DFT results

At the vdW-DF2 level, V2AgGa (P21/m) shows a volume of the unit cell of 132.4 Å³ and a number of formula units Z of 2.

According to DFT-LDA, 1T-TaSe2 (P-3m1) has a volume of the unit cell (3 atoms) of 61.63 Å³.

According to r2SCAN+U, K3MnV2O8 (C2/m) has a volume of the unit cell (28 atoms) of 411.6 Å³ and a volume per atom of 14.70 Å³.

At the r2SCAN meta-GGA level, Hf3ZrO (C2/c) shows a volume of the unit cell (20 atoms) of 369.4 Å³ and a volume per atom of 18.47 Å³.

At the r2SCAN meta-GGA level, α-PbO2-type SnO2 shows a volume of the unit cell of 142.4 Å³ and a number of atoms in the cell of 12.

According to r2SCAN meta-GGA, NbO (P4/nmm) has a volume of the unit cell of 46.50 Å³, a number of formula units Z of 2 and a volume per atom of 11.62 Å³.

At the DFT (PBEsol) level, CrW3Si8 (C222) shows a volume of the unit cell (24 atoms) of 310.6 Å³.

At the r2SCAN meta-GGA level, ZrNiCuSi2 (I-4m2) shows a volume of the unit cell of 138.6 Å³ and a number of formula units Z of 2.

At the DFT-LDA level, Ge2TiTe4 (C2/m) shows a volume of the unit cell (14 atoms) of 368.1 Å³.

At the HSE06+D3 level, Sc8Se6Te5S (Pm) shows a volume of the unit cell of 535.5 Å³ and a number of formula units Z of 1.

At the DFT (PBEsol) level, FeCo4Ni2 (R3m) shows a volume of the unit cell (hexagonal axes, Z = 3) of 219.9 Å³ and a volume per atom of 10.47 Å³.

At the SOGGA level, Mg5TiSn2 (C222) shows a volume of the unit cell of 331.9 Å³, a number of formula units Z of 2 and a volume per atom of 20.74 Å³.

At the HSEsol level, BaCu2ThTe4 (Cm) shows a volume of the unit cell (16 atoms) of 503.8 Å³ and a volume per atom of 31.49 Å³.

At the TM level, AgNbN2 (R-3m) shows a volume of the unit cell (hexagonal axes) of 159.9 Å³, a number of formula units Z of 3 and a volume per atom of 13.32 Å³.

According to r2SCAN meta-GGA, LiOsO3 (R-3c) has a volume of the unit cell (hexagonal axes, Z = 6) of 293.1 Å³.

According to DFT (PBEsol), L12 CrPd3 (Pm-3m) (remark: not the ground state) has a volume of the unit cell of 56.32 Å³, a number of formula units Z of 1 and a volume per atom of 14.08 Å³.

At the DFT (PBEsol) level, UCd (P4/mmm) shows a volume of the unit cell (Z = 1) of 40.53 Å³.

At the TM level, CaMg2Al2 (I4/mmm) shows a volume of the unit cell (Z = 2) of 233.1 Å³.

At the DFT (PBEsol) level, Ga2AlN3 (C2221) shows a volume of the unit cell of 265.5 Å³ and a number of formula units Z of 4.

According to r2SCAN meta-GGA, hexagonal ScRuSi has a volume of the unit cell of 138.2 Å³ and a number of atoms in the cell of 9.

According to r2SCAN+SOC, TiNbNi2Zn2 (P-3m1) has a volume of the unit cell of 80.14 Å³, a number of formula units Z of 1 and a volume per atom of 13.36 Å³.

According to r2SCAN+rVV10, CsCl-type ThSe has a volume of the unit cell of 48.56 Å³ and a number of atoms in the cell of 2.

At the MACE-MPA-0 (machine-learned potential) level, CoCuO4 (I41md) shows a volume of the unit cell (24 atoms) of 228.8 Å³ and a volume per atom of 9.532 Å³.

At the WC level, Sn5Se3Te2 (Immm) shows a volume of the unit cell of 578.6 Å³ and a number of atoms in the cell of 20.